r2SCAN+rVV10 gives ScHBrCl (space group P63mc) a 1D u_rms(Sc) at 0 K of 0.044 Å, a 1D u_rms(H) at 0 K of 0.126 Å, a 1D u_rms(Br) at 0 K of 0.043 Å and a 1D u_rms(Cl) at 0 K of 0.053 Å. HSE predicts that the (101) surface of MgRu2O6 (space group P42/mnm) (ending in O over RuO, from the bulk band edges) has a surface ionization potential (IP) of 7.48 eV. r2SCAN with HSE06 band edges predicts that a Zr2Rh contact to 6H-SiC(000-1) (remark: this method failed its lab check) has an Ec − EF at the interface of 1.50 eV and an EF − Ev at the interface of 1.41 eV. r2SCAN+rVV10 predicts that Cs2LiScCl6 (space group R-3m) has an average atomic basin volume of cesium from Bader analysis of 35.6 Å3, an average atomic basin volume of lithium from Bader analysis of 3.6 Å3, an average atomic basin volume of scandium from Bader analysis of 9.5 Å3 and an average atomic basin volume of chlorine from Bader analysis of 30.7 Å3. r2SCAN+rVV10 and r2SCAN gives LuCsS2 (space group P63/mmc, no. 194) a Fröhlich coupling constant α for electrons of 1.69, a conduction-band polaron binding energy of 57 meV and a polaron mass for electrons of 0.64 m0. r2SCAN+rVV10 shifted to the HSE06 gap gives PuPbAg2Br8 (space group P-1, no. 2) an index of refraction at 26° to the a-axis for a wavelength of 589 nm of 2.08, a RI at 589 nm (vibration direction 45° from b) of 2.10 and a n at 589 nm along the indicatrix axis 23° from the crystallographic c axis of 2.27. r²SCAN predicts that LaCuZn (space group P-6m2) (remark: metallic, and in good metals electrons carry most of the heat) has a Pugh's ductility index (B/G) of 4.60, a longitudinal sound velocity of 3.38 km/s, a shear-wave speed cs of 1.39 km/s, a mean acoustic wave velocity of 1.57 km/s, a TD of 168 K and a minimum lattice thermal conductivity of 0.44 W m⁻¹ K⁻¹. r2SCAN+U predicts that VInCl2F (space group P4/mmm, no. 123) has an electron occupation of the 5s subshell per indium atom of 1.9, an occupied In 5s band centre relative to the VBM of -2.93 eV, an electron occupation of the 5p subshell per indium atom of 0.6, an occupied In 5p band centre relative to the VBM of -4.41 eV, an electron occupation of the 3d subshell per vanadium atom of 3.5 and an occupied V 3d band centre relative to the VBM of -0.92 eV.